## GdAgSn (No. 186)
r2SCAN results
volume of the unit cell: 145.2 Å³
number of atoms in the cell: 6

## ordered CuNbSe1.5S0.5 (No. 14)
r2SCAN+rVV10 results
volume of the unit cell: 574.7 Å³
number of atoms in the cell: 32

## scheelite LuNbO4
r2SCAN results
volume of the unit cell (24 atoms): 286.4 Å³

## InBN2 (No. 160)
WC results
volume of the unit cell (hexagonal axes, Z = 3): 124.7 Å³

## Sn5Si3 (No. 8)
SG4 results
volume of the unit cell: 456.7 Å³
number of formula units Z: 2

## ZnTiSb2O6 (No. 146)
r2SCAN+rVV10 results
volume of the unit cell (hexagonal axes): 450.6 Å³
number of formula units Z: 3
volume per atom: 15.02 Å³

## epsilon-W2C
LAK results
volume of the unit cell: 114.9 Å³
number of atoms in the cell: 9

## Ce2PuO4Se (No. 123)
r2SCAN+U results
volume of the unit cell: 138.2 Å³
number of formula units Z: 1
volume per atom: 17.27 Å³

## L10 IrV
MACE-MPA-0 (machine-learned potential) results
volume of the unit cell: 27.64 Å³
number of formula units Z: 1

## RbClF6 (No. 148)
HSE06 results
volume of the unit cell (hexagonal axes): 389.3 Å³
number of atoms in the cell: 24

## Rh2Co (C2/m)
PBEsol results
volume of the unit cell: 151.3 Å³
number of atoms in the cell: 12

## Mg2Hg2SSe3 (No. 156)
SCAN results
volume of the unit cell: 213.4 Å³
number of formula units Z: 1

## FeCu3 (No. 123)
HSE06 results
volume of the unit cell: 50.45 Å³
number of formula units Z: 1

## LiGaH4 (No. 82)
r2SCAN+rVV10 results
volume of the unit cell (Z = 2): 159.7 Å³

## CsCl-type FeCo
r2SCAN results
volume of the unit cell (Z = 1): 22.80 Å³

## Sr3ZnGa2 (Cmmm)
r2SCAN results
volume of the unit cell (Z = 2): 351.4 Å³

## Cu2In3 (No. 139)
r2SCAN+rVV10 results
volume of the unit cell: 199.1 Å³
number of atoms in the cell: 10

## CuAl2 (Cmcm)
PBEsol results
volume of the unit cell (Z = 4): 170.9 Å³
volume per atom: 14.25 Å³

## ZrIrGe (Pnma)
r2SCAN results
volume of the unit cell (12 atoms): 201.2 Å³

## ZrTiInC (P-6m2)
PBEsol results
volume of the unit cell (8 atoms): 130.5 Å³

## RbLaF4 (P4/mmm)
r2SCAN results
volume of the unit cell: 109.9 Å³
number of formula units Z: 1
volume per atom: 18.31 Å³

## ordered In0.2Ga0.8P0.4Sb0.6 (No. 44)
PET-MAD-S 1.6 (machine-learned potential) results
volume of the unit cell: 524.9 Å³
number of atoms in the cell: 20

## NbSbHS2 (No. 187)
vdW-DF-cx results
volume of the unit cell: 92.30 Å³
number of formula units Z: 1

## CuZn6Be6GeS14 (No. 146)
r2SCANh results
volume of the unit cell (hexagonal axes, 168 atoms): 2930 Å³